Calculated properties

[MACE-MPA-0+D3(BJ) (machine-learned potential)] PtO2, ultrathin sheet, double layer, interlayer rotation 180°, O–O eclipsed across the interface: interlayer binding energy of the bilayer = 0.454 J m-2
[DFT-LDA] Ge2SbScSe5, ultrathin sheet, bilayer, one layer rotated by 180°, Se over deeper-lying Se: interlayer binding energy of the bilayer = 0.191 J m-2
[PET-OMat-S+D3(BJ) (machine-learned potential)] GaTe, ultrathin sheet, bilayer, 180° twist, Te on top of Ga: interlayer binding energy of the bilayer = 0.298 J m-2
[PBE+D3(BJ)] MoSeTe, ultrathin sheet, bilayer, 0° twist, Se at the hollow site: interlayer binding energy of the bilayer = 0.548 J m-2
[rVV10] SnSb2Te4, ultrathin sheet, parallel-stacked bilayer, Te on top of Sb: interlayer binding energy of the bilayer = 0.378 J m-2
[PBE+D3] Zn2PI, ultrathin sheet, bilayer, 180° twist, I on top of P: interlayer binding energy of the bilayer = 0.213 J m-2
[PBE+D3(BJ)] Cd2PCl, ultrathin sheet, bilayer, 180° twist, Cd on top of Cl: interlayer binding energy of the bilayer = 0.273 J m-2
[PBE+D3(BJ)] ZrS2, ultrathin sheet, bilayer, 180° twist, S on top of Zr: interlayer binding energy of the bilayer = 0.363 J m-2
[MACE-MPA-0+D3(BJ) (machine-learned potential)] PbHgTe2, ultrathin sheet, double layer, interlayer rotation 180°, Te–Te eclipsed across the interface: interlayer binding energy of the bilayer = 0.186 J m-2
[DFT-LDA] SnBiSbTe4, ultrathin sheet, bilayer, 180° twist, Te on top of Bi: interlayer binding energy of the bilayer = 0.319 J m-2
[SevenNet-l3i5+D3(BJ) (machine-learned potential)] Bi2Se2Te, ultrathin sheet, bilayer, 180° twist, Se on top of Te: interlayer binding energy of the bilayer = 0.358 J m-2
[PBE+D3(BJ)] HfSe2, ultrathin sheet, 2L, parallel orientation, Se eclipsing Se: interlayer binding energy of the bilayer = 0.276 J m-2
[rev-vdW-DF2] WS2, ultrathin sheet, 2L, parallel orientation, S eclipsing S: interlayer binding energy of the bilayer = 0.263 J m-2
[PBE+D3(BJ)] ordered InSe0.5S0.5, ultrathin sheet, bilayer, 180° twist, Se on top of In: interlayer binding energy of the bilayer = 0.285 J m-2
[PET-OMAD-S+D3(BJ) (machine-learned potential)] BiSbTe3, ultrathin sheet, bilayer, one layer rotated by 180°, Te over deeper-lying Te: interlayer binding energy of the bilayer = 0.689 J m-2
[PBE+D3(BJ)] InTe, ultrathin sheet, bilayer, 180° twist, Te on top of In: interlayer binding energy of the bilayer = 0.298 J m-2
[PBE+D3(BJ)] ordered In0.5Ga0.5Se, ultrathin sheet, parallel-stacked bilayer, Se on top of In: interlayer binding energy of the bilayer = 0.298 J m-2
[PET-OMat-S+D3(BJ) (machine-learned potential)] Zn2PBr, sheet, two layers, parallel, Br over Zn: interlayer binding energy of the bilayer = 0.278 J m-2
[PET-MAD-S 1.6+D3(BJ) (machine-learned potential)] MoS2, ultrathin sheet, bilayer, 0° twist, S at the hollow site: interlayer binding energy of the bilayer = 0.441 J m-2
[PET-OMat-S+D3(BJ) (machine-learned potential)] Cd2AsI, ultrathin sheet, bilayer, 180° twist, I on top of As: interlayer binding energy of the bilayer = 0.192 J m-2
[DFT-LDA] ordered In0.5Ga0.5Te, ultrathin sheet, bilayer, 0° twist, Te at the hollow site: interlayer binding energy of the bilayer = 0.163 J m-2
[MACE-MPA-0+D3(BJ) (machine-learned potential)] NiClBr, ultrathin sheet, bilayer, 180° twist, Cl on top of Ni: interlayer binding energy of the bilayer = 0.213 J m-2
[DFT-LDA] GeSe, ultrathin sheet, 2L, parallel orientation, Ge eclipsing Ge: interlayer binding energy of the bilayer = 0.211 J m-2
[optB88-vdW] MoSTe, sheet, two layers, parallel, S over Mo: interlayer binding energy of the bilayer = 0.479 J m-2